compound, space group, system, functional, result
ScTi2O5, C2/c, -, DFT-PBEsol, V/N 10.9 Å³ per atom
La₄PtSe₃ (lanthanum platinum selenide), Cmmm, -, r2SCAN+rVV10, formation enthalpy -1.99 eV/atom
C₃H₈ON₂, Fdd2, -, r2SCAN+rVV10 and r2SCAN, conduction-band Fröhlich electron–phonon coupling constant 1.84; polaron binding energy E_pol (electron) 100 meV; electron-polaron mass m_pol 1.3 m₀; Frohlich coupling strength for holes 3.48; E_b (hole polaron) 192 meV
TiSn(PO₄)₂, P2₁/m, -, r2SCAN+SOC, energy separation of the spin-split valence bands 0.00 meV; k-linear spin-splitting coefficient of the valence band 0.00 eV Å; conduction-electron spin splitting 0.00 meV; coefficient α of the linear-in-k spin splitting in the conduction band 0.00 eV Å
MgV2O6, P-31m, -, DFT-r2SCAN, density 4.06 g/cc; cohesive energy 5.69 eV/atom
Ca4ZrNb3N8, R-3m, -, DFT-r2SCAN, reflectance at 450 nm 31 %; reflectance at 550 nm 26 %; reflectance at 633 nm 15 %; reflectance at 650 nm 13 %
Ti₃WMo₂B₄ (titanium tungsten molybdenum boride), Amm2, -, r2SCAN+Gutzwiller, quasiparticle mass renormalisation m*/m_DFT within the Gutzwiller approximation (GA) 1.04; Sommerfeld coefficient γ per formula unit in the Gutzwiller approximation 6.0 mJ/(mol K²); Gutzwiller rms local moment √⟨m_z²⟩ at the most magnetic site 1.67 μ_B
(001) gallium monoxide surface, P4₁2₁2, "Ga termination above O, from the bulk band edges", DFT-r2SCAN, VBM depth below vacuum 6.08 eV